Crystal  Space group  Functional  Result
CaAuIn4  Pmma  r²SCAN  resistivity times mean free path along worst axis 18.9 ×10⁻¹⁶ Ω m²
La6IrP2Se3  C2/m  r²SCAN+rVV10  resistivity times mean free path along worst axis 79.1 ×10⁻¹⁶ Ω m²
Sr2Pd4GeSb3  P-4m2  r²SCAN  resistivity times mean free path along worst axis 25.8 ×10⁻¹⁶ Ω m²
MgMoPd6  P4/mmm  r²SCAN  resistivity times mean free path along worst axis 214 ×10⁻¹⁶ Ω m²
TiNi4Ga3  P4/mmm  r²SCAN  resistivity times mean free path along worst axis 10.1 ×10⁻¹⁶ Ω m²
NiRh12Ir3  P4/mmm  r²SCAN  resistivity times mean free path along worst axis 6.97 ×10⁻¹⁶ Ω m²; spin polarisation of current -21 %
CuSn2SeS3  R-3m  r²SCAN  resistivity times mean free path along worst axis 29.9 ×10⁻¹⁶ Ω m²
GdPt2InSi  P4/nmm  r²SCAN  resistivity times mean free path along worst axis 19.1 ×10⁻¹⁶ Ω m²